Computed values

Q: What does mBJ give for CaPdO3 [P63/mmc] (at 8 GPa)?
A: The orientationally averaged effective hole mass (harmonic average) is 2.415 mₑ.